First-principles data

PBE predicts that cubic IrAs$_2$ (Pa-3) has a magnetic moment per atom of 0.00 Bohr magnetons per atom.
HSE06+D3 gives monoclinic TiZrZn$_2$N$_4$ (Pc) a magnetic moment per atom of 0.00 Bohr magnetons per atom.